Simulation summary

compound  symmetry  method  result
WMoSe₂Te₂  P3m1, #156  rev-vdW-DF2  volume of the conventional unit cell 136.9 Å³; number of atoms in the cell 6
V₂Mo₂O₁₁  P1̄, #2  r2SCAN+rVV10  cell volume V 379.8 Å³; number of formula units Z 2
ZnTe  F-43m  HSE06  conventional cell volume 232.0 Å³; number of atoms in the cell 8
In2Ga3N5  Pna21  r2SCAN  cell volume V 515.6 Å³; number of formula units Z 4
Rb₃MnFe₂F₉  P4/mmm, #123  PBE+U  cell volume V 233.4 Å³; number of formula units Z 1; volume per atom 15.56 Å³
Sr₅CaSn₁₀  Amm2, #38  HISS  conventional cell volume 993.8 Å³; number of formula units Z 2
Hf₂Au  I4/mmm, #139  PET-OMat-S (machine-learned potential)  unit cell volume 123.3 Å³; number of formula units Z 2
K5NaTe3  P-62m  PET-MAD-S 1.6+D3(BJ) (machine-learned potential)  cell volume (Z = 1) 370.1 Å³